[HSE06] CaIr₂P₂ (P3₂21): calculated band gap = 0.72 eV
[HISS] Cs2LiCdF6 (I4/mmm) (remark: doubtful: it relaxed to a cell whose proportions differ from the given one's by over 8%): calculated band gap = 0.00 eV